First-principles data

[r2SCAN meta-GGA] Co1 Cu1 La2 (#11): bulk modulus = 43 GPa
[DFT (PBEsol)] Ba1 Si1 Zn2 (#166): bulk modulus = 48 GPa